| Compound | Symmetry | Method | Absorption cross section per particle volume (C_abs/V) for a small sphere immersed in water, 400 to 700 nm [μm²/μm³] | Absorption cross section per particle volume (C_abs/V) for a small sphere immersed in water, 700 to 1350 nm [μm²/μm³] |
|---|---|---|---|---|
| Rh2La2H5 | Imma, no. 74 | r2SCAN meta-GGA | 22 | 14 |
| SrMg9Au2 | I41/amd | r2SCAN meta-GGA | 15 | 2.9 |
| YAg3Ga3 | P21/m | r2SCAN meta-GGA | 13 | 3.8 |
| Y4GePS2 | P2/m, no. 10 | r2SCAN meta-GGA | 15 | 12 |
| Ru2LaSiAs | I4mm, no. 107 | r2SCAN meta-GGA | 14 | 7.6 |
| In6Ni6Sr | Immm, no. 71 | r2SCAN meta-GGA | 19 | 4.7 |
| TbMn2Si2 | I4/mmm | r2SCAN meta-GGA | 15 | 5.4 |
| MgHfP2 | R-3m | r2SCAN meta-GGA | 16 | 1.4 |
| BiSnPt2 | Pmmn, no. 59 | r2SCAN meta-GGA | 17 | 3.2 |
| Zn3CaBa3 | Cmcm, no. 63 | r2SCAN meta-GGA | 42 | 6.3 |
| Mo6V5Nb | Immm, no. 71 | r2SCAN meta-GGA | 10 | 3.9 |
| CdCu2Cs3Br9 | P-3m1, no. 164 | r2SCAN+U+rVV10 | 5.0 | 24 |
| PdZrHf | I4mm, no. 107 | r2SCAN meta-GGA | 13 | 4.3 |
| Mo3V4Ti | P4/mmm, no. 123 | r2SCAN meta-GGA | 10 | 4.4 |
| Mo2Ca2Si2C | C2/m, no. 12 | r2SCAN meta-GGA | 14 | 5.4 |
| AlPd2MgLa | P4/nmm, no. 129 | r2SCAN meta-GGA | 29 | 5.1 |
| lanthanum manganese oxide (LaMnO3) | R-3c, no. 167 | r2SCAN+U | 9.1 | 21 |
| RhTi2Si2 | P4/mbm, no. 127 | r2SCAN meta-GGA | 11 | 4.1 |
| SrTiPt | P4/nmm | r2SCAN meta-GGA | 21 | 6.8 |
| ZnRh3Mg4 | I4/mmm, no. 139 | r2SCAN meta-GGA | 24 | 4.2 |
| AlNi2Si | P63/mmc, no. 194 | r2SCAN meta-GGA | 17 | 7.8 |
| Sr2Pt | Fm-3m | r2SCAN meta-GGA | 43 | 5.5 |
| RhFeTa2 | P4/mmm, no. 123 | r2SCAN meta-GGA | 13 | 4.5 |
| BiGaBa | P63mc, no. 186 | r2SCAN+rVV10 | 11 | 4.5 |